DFT results

compound  symmetry  functional  states at Fermi level with spin-orbit coupling [per eV per atom]
Ca<sub>2</sub>Ge<sub>2</sub>Pd<sub>5</sub>Sn  P4/mbm  r2SCAN meta-GGA  0.41
Au<sub>3</sub>Ba<sub>3</sub>O  C2/m  r2SCAN meta-GGA  0.58
AsOsZr  P-62m  r2SCAN meta-GGA  0.60
Pd4Au2Bi3  C2/m  r2SCAN meta-GGA  0.29